With r²SCAN+rVV10 shifted to the HSE06 gap, we obtain for orthorhombic Cd(NO₃)(OH)·H₂O (Pbca, orthorhombic) a refractive index for 589 nm light polarised parallel to the a-axis of 1.55, an index of refraction along b at a wavelength of 589 nm of 1.69 and a c-axis refractive index at 589 nm of 1.76.

Calculations on K3ErBi2Te6 (C2/m) with r²SCAN+rVV10 yield an electron density-of-states effective mass of 0.86 mₑ, an effective DOS Nc (T = 300 K) of 2e+19 per cm³, a CB1–CB2 separation of 0.39 eV, a hole effective mass of 0.93 mₑ, a DOS effective mass m*_DOS (holes) of 5.4 mₑ and a NV (300 K) of 3.1e+20 per cm³.

With r²SCAN, we obtain for rhombohedral intermetallic Ba₃Pt₈Cu (R3m, rhombohedral) a calculated band gap including spin-orbit coupling of 0.00 eV.

With r²SCAN, we obtain for orthorhombic intermetallic Pu₃Co (Cmcm, orthorhombic) an E_f of 0.0 eV/atom.

With LDA, we obtain for CaZnSi (P-6m2) an average volume per atom of 20 Å3/atom.

Calculations on a P6₃/mmc Tm(0001)/P6₃mc AlN(0001)A stack with r²SCAN+rVV10 (remark: this method failed a lab check: work of separation) yield an interface separation energy of 3.60 J/m2.

Calculations on cubic ammonium hexachlorostannate (Fm3̄m, cubic) with r²SCAN+rVV10 yield a bulk modulus B0 of 17 GPa. As measured, (NH4)2SnCl6 (Fm-3m) has a bulk modulus of 13.6 GPa (single crystal, 292 K, from single-crystal elastic constants).

Calculations on tetragonal iron antimonate (I4₁md, tetragonal) with MACE-MPA-0 (machine-learned potential) yield an average volume per atom of 12 Å3/atom.